Simulation summary

Q: What does SevenNet-0 (machine-learned potential) give for Ga2Si2S3O3 in No. 1?
A: The cell volume V is 173.2 Å³ and the number of formula units Z is 1.

Q: What does PBE+D3 give for Se in No. 152?
A: The cell volume V (3 atoms) is 79.88 Å³.

Task: estimate the PBE+D3 result for hematite (Fe2O3).
Answer: cell volume V (hexagonal axes, Z = 6) 296.4 Å³ and volume per atom 9.880 Å³

Task: estimate the PBE+D3(BJ) result for As4Sb4Se5STe6 in P-1.
Answer: cell volume V 534.5 Å³ and number of formula units Z 1

Task: estimate the SevenNet-0 (machine-learned potential) result for W3V2C5 in No. 187.
Answer: cell volume V (Z = 1) 100.5 Å³ and volume per atom 10.05 Å³

Q: What does WC give for CuAuTe2 in No. 166?
A: The cell volume V (hexagonal axes) is 261.8 Å³, the number of formula units Z is 3 and the volume per atom is 21.82 Å³.

Q: What does DFT (PBE) give for SnHfSi2O8 in No. 44?
A: The cell volume V (Z = 2) is 250.0 Å³ and the volume per atom is 10.42 Å³.

Q: What does DFT (r2SCAN) give for Gd2Mg2Ni2Cd in No. 65?
A: The cell volume V is 295.7 Å³, the number of formula units Z is 2 and the volume per atom is 21.12 Å³.

Q: What does MACE-MPA-0 (machine-learned potential) give for Ti3Mo2 in No. 166?
A: The cell volume V (hexagonal axes) is 242.7 Å³, the number of atoms in the cell is 15 and the volume per atom is 16.18 Å³.

Q: What does DFT (PBE) give for Pt3Pd5Si8 in No. 8?
A: The cell volume V (Z = 2) is 485.7 Å³.

Q: What does DFT (PBEsol) give for Ca3Zn2P4 in No. 12?
A: The cell volume V (18 atoms) is 353.5 Å³ and the volume per atom is 19.64 Å³.

Q: What does LAK give for Al2PAs in No. 160?
A: The cell volume V (hexagonal axes) is 265.3 Å³ and the number of formula units Z is 3.

Q: What does DFT (r2SCAN) give for Ba3Te2O9 in No. 194?
A: The cell volume V (Z = 2) is 429.8 Å³.

Q: What does hybrid DFT (HSE06) give for Pt4Mg5Ga in No. 12?
A: The cell volume V is 361.9 Å³ and the number of atoms in the cell is 20.

Q: What does DFT (r2SCAN) give for LiSiB6 in Cmce?
A: The cell volume V is 563.8 Å³ and the number of formula units Z is 8.

Q: What does DFT (r2SCAN) give for MoRu7 in No. 187?
A: The cell volume V (Z = 1) is 110.1 Å³ and the volume per atom is 13.76 Å³.

Task: estimate the SevenNet-0 (machine-learned potential) result for Zr5BSn3 in No. 193.
Answer: cell volume V (18 atoms) 373.4 Å³ and volume per atom 20.75 Å³

Task: estimate the vdW-DF result for L10 CoPt.
Answer: cell volume V (2 atoms) 28.34 Å³ and volume per atom 14.17 Å³

Q: What does PET-OMat-S (machine-learned potential) give for Zr2Ni3Ir in No. 166?
A: The cell volume V (hexagonal axes) is 265.1 Å³ and the number of atoms in the cell is 18.

Task: estimate the DFT (r2SCAN) result for V3Tc4B3 in No. 186.
Answer: cell volume V (20 atoms) 225.2 Å³

Q: What does DFT (r2SCAN) give for Rh3Be5 in Cmmm?
A: The cell volume V is 159.7 Å³ and the number of atoms in the cell is 16.

Task: estimate the r2SCAN+rVV10 result for CrSe2 in Fd-3m.
Answer: cell volume V (Z = 16) 996.8 Å³

Task: estimate the DFT (r2SCAN) result for GdZnIn in No. 186.
Answer: cell volume V 138.3 Å³, number of atoms in the cell 6 and volume per atom 23.05 Å³

Q: What does DFT-LDA give for PtAuNi2Si2 in No. 156?
A: The cell volume V is 80.77 Å³ and the number of atoms in the cell is 6.